Simulation summary

[HISS+SOC] HfSrP₂O₈ in P3̄, no. 147: volume of the unit cell (12 atoms) = 167.0 Å³
[MS2] PbSn₄Si₃ in R3m, no. 160: volume of the unit cell (hexagonal axes) = 707.5 Å³, number of formula units Z = 3
[DFT (PBEsol)] Co₅Ta₃ in Cmmm, no. 65: volume of the unit cell (16 atoms) = 203.6 Å³
[DFT (r2SCAN)] pyrochlore Mn₂Y₂O₇: volume of the unit cell (Z = 8) = 969.8 Å³, volume per atom = 11.02 Å³
[SevenNet-l3i5 (machine-learned potential)] MgRb₂I₃Cl in Immm, no. 71: volume of the unit cell (Z = 2) = 562.7 Å³
[hybrid DFT (HSE06)] ZnY₂Si in P4/mmm, no. 123: volume of the unit cell = 87.43 Å³, number of formula units Z = 1
[r2SCAN+rVV10] wurtzite-derived MgGeN₂: volume of the unit cell = 186.7 Å³, number of atoms in the cell = 16
[PET-OMat-S+D3(BJ) (machine-learned potential)] Zr₂Y₂O₇ pyrochlore: volume of the unit cell = 1153 Å³, number of formula units Z = 8
[DFT (r2SCAN)] Ti3NbC4 in I4/mmm: volume of the unit cell = 167.0 Å³, number of atoms in the cell = 16
[rev-vdW-DF2] alpha-GeSe: volume of the unit cell (Z = 4) = 188.7 Å³
[DFT (r2SCAN)] Sn₄Ge in I4/m, no. 87: volume of the unit cell (10 atoms) = 252.1 Å³, volume per atom = 25.21 Å³
[rigid-ion Morse (force field)] Zr₂SrBaO₆ in Amm2, no. 38 (remark: doubtful): volume of the unit cell (20 atoms) = 291.6 Å³
[DFT (r2SCAN)] Na₅K₂O₂Br₂Cl in I4/mmm, no. 139: volume of the unit cell = 529.7 Å³, number of formula units Z = 2
[DFT (r2SCAN)] GaCoNd in Pnma, no. 62: volume of the unit cell (Z = 4) = 233.4 Å³
[DFT (PBEsol)] InRuCo2C in Cmmm: volume of the unit cell (Z = 2) = 117.3 Å³
[hybrid DFT (HSE06)] pseudowollastonite-type SrSiO₃: volume of the unit cell (Z = 12) = 898.8 Å³